{"formula": "wurtzite InP", "sg": "P63mc", "xc": "DFT (PBEsol)", "lowest optical phonon at the zone centre (negative if imaginary) [cm⁻¹]": 52.03, "mean lattice thermal conductivity at 300 K [W/(m K)]": 57.65, "lattice thermal conductivity across the c axis at 300 K [W/(m K)]": 58.46, "lattice thermal conductivity along the c axis at 300 K [W/(m K)]": 56.02, "mean lattice thermal conductivity at 300 K with a single isotope of each element [W/(m K)]": 58.10, "lab value": "InP (zincblende, F-43m): thermal conductivity 0.7 W/(cm K) (300 K)"}
{"formula": "rhombohedral KYO2", "sg": "R-3m, rhombohedral", "case": "with the lattice vectors of KLaO2", "xc": "BLYP", "computed band gap [eV]": 3.1}